crystal; space group; method; remark; result
Zr3NbN4; I4/mmm; MACE-MPA-0 (machine-learned potential); -; "conventional cell volume 381.1 Å³; number of atoms in the cell 32"
tetragonal Pt4In; No. 87; PET-OMAD-S (machine-learned potential); -; conventional cell volume (Z = 2) 158.1 Å³
MoPb3O8; Immm; GGA-PBEsol; -; "unit-cell volume 338.9 Å³; number of atoms in the cell 24"
NiAs-type CrSe; -; GGA-PBE; not the ground state; unit cell volume (4 atoms) 75.78 Å³
triclinic V2MoWO8; No. 1; GGA-PBE; -; "cell volume 123.2 Å³; number of atoms in the cell 12"
triclinic C20H8F12N2O8Ru2; No. 2; r2SCAN+rVV10; -; "unit cell volume 600.1 Å³; number of formula units Z 1; volume per atom 11.54 Å³"
HfZrO4; No. 59; MACE-MPA-0 (machine-learned potential); -; volume of the conventional unit cell (12 atoms) 138.3 Å³
trigonal Zr6ON2; No. 162; r²SCAN; -; "cell volume V 143.8 Å³; number of formula units Z 1; volume per atom 15.98 Å³"
tetragonal MnZrSe3; No. 129; r2SCAN+rVV10; -; "cell volume V 232.8 Å³; number of atoms in the cell 10; volume per atom 23.28 Å³"
B20 MnSi; -; PET-OMATPES (a learned potential that was trained on r2SCAN), at its own relaxed structure and not DFT's; -; "unit cell volume 90.16 Å³; number of atoms in the cell 8; volume per atom 11.27 Å³"
rhombohedral Sr4N2HBr; No. 166; r²SCAN; -; "conventional cell volume (hexagonal axes) 531.4 Å³; number of formula units Z 3; volume per atom 22.14 Å³"
rhombohedral TlFe(SO4)2; No. 148; r2SCAN+U; -; "volume of the conventional unit cell (hexagonal axes) 503.6 Å³; number of atoms in the cell 36"
hexagonal MgHfH4; No. 186; r²SCAN; -; "conventional cell volume 102.6 Å³; number of atoms in the cell 12"
monoclinic CsHfAsS; No. 11; r²SCAN; -; "unit-cell volume (8 atoms) 217.9 Å³; volume per atom 27.24 Å³"
tetragonal MoWRh6Al4; No. 139; r2SCAN+SOC; -; "volume of the conventional unit cell 327.1 Å³; number of formula units Z 2"
HfW3O8; C2/m; GGA-PBEsol; -; unit-cell volume (24 atoms) 273.7 Å³
orthorhombic Cd14SnSe16; No. 35; r2SCAN+rVV10; -; unit-cell volume (Z = 2) 1769 Å³
trigonal Mo3HfS7Te; No. 156; DFT-LDA; -; "unit cell volume 220.7 Å³; number of formula units Z 1"
pyrite-type PdSe2; -; DFT-LDA; -; "volume of the conventional unit cell 230.1 Å³; number of atoms in the cell 12"
trigonal ScHf3C2S2; No. 156; HSE12s; -; "cell volume V (Z = 1) 119.1 Å³; volume per atom 14.88 Å³"
Y2Se3; Fddd; HSE; -; "unit-cell volume 2324 Å³; number of formula units Z 16"
tetragonal Ti2CrIr2NiIn2; No. 115; PET-OMat-S (machine-learned potential); -; "conventional cell volume 125.0 Å³; number of formula units Z 1"
hexagonal TiB2; -; BLYP; -; "volume of the conventional unit cell (Z = 1) 26.37 Å³; volume per atom 8.790 Å³"
orthorhombic CaCo4O5; No. 60; r2SCAN+U; -; "unit-cell volume 510.8 Å³; number of atoms in the cell 40; volume per atom 12.77 Å³"
tetragonal RbIrF5; No. 123; r²SCAN; -; volume of the conventional unit cell (7 atoms) 129.2 Å³
orthorhombic Al3B2As5; No. 44; HSE; -; unit-cell volume (Z = 2) 377.4 Å³
cubic MnPdCr4S8; No. 216; r²SCAN; -; cell volume (Z = 4) 1014 Å³
trigonal AcAgTeO6; No. 149; r²SCAN; -; "cell volume V 135.2 Å³; number of atoms in the cell 9"
monoclinic MnRuP2; No. 11; GGA-PBEsol; -; unit cell volume (8 atoms) 96.27 Å³
EuMoO4; I41/a; PET-OMat-S (machine-learned potential); -; volume of the unit cell (Z = 4) 347.8 Å³
orthorhombic Mg2GeO4; No. 36; rigid-ion Morse (force field); -; "unit cell volume 269.6 Å³; number of formula units Z 4"
CaCdPH; R-3m; r²SCAN; -; "unit cell volume (hexagonal axes) 452.5 Å³; number of formula units Z 6"